Calculations on β-SnSe with rev-vdW-DF2 yield a unit cell volume (Z = 4) of 214.7 Å³.

With PBEsol, we obtain for Mo2Ir2NiSi4 in P3m1 a volume of the conventional unit cell of 136.8 Å³ and a number of formula units Z of 1.

Calculations on TaTi2Mo5 in I4/mmm with PBEsol yield a unit cell volume (Z = 2) of 248.3 Å³ and a volume per atom of 15.52 Å³.

With r2SCAN, we obtain for trigonal Ti$_{12}$Al$_6$C$_5$N in P-31m a volume of the unit cell of 329.9 Å³ and a number of formula units Z of 1.

Calculations on rhombohedral BeCd$_3$S$_2$Se$_2$ in R3m with HSE06 yield a volume of the conventional unit cell (hexagonal axes, 24 atoms) of 579.9 Å³ and a volume per atom of 24.16 Å³.

Calculations on monoclinic Sr$_2$Ti$_6$O$_{13}$ in C2/m with r2SCAN+U yield a cell volume of 520.4 Å³ and a number of atoms in the cell of 42.

With PBE, we obtain for tetragonal YNbO$_4$ in P-4m2 a cell volume V of 70.57 Å³ and a number of formula units Z of 1.

With HSE06, we obtain for orthorhombic VWIrNi in Pmmm a volume of the conventional unit cell of 52.65 Å³ and a number of atoms in the cell of 4.

Calculations on tetragonal Ba$_2$Zn$_2$As$_2$O in I4/mmm with MACE-MPA-0 (machine-learned potential) yield a unit cell volume (Z = 2) of 330.2 Å³.

Calculations on rhombohedral BeGa$_2$O$_4$ in R-3 with r2SCAN yield a cell volume V (hexagonal axes) of 1400 Å³ and a number of atoms in the cell of 126.

Calculations on LaAlSn2 in P-3m1 with r2SCAN yield a unit cell volume (8 atoms) of 228.0 Å³ and a volume per atom of 28.50 Å³.

With PBE, we obtain for tetragonal Pb$_2$HfSnO$_6$ in P4/mmm a unit cell volume of 142.3 Å³ and a number of formula units Z of 1.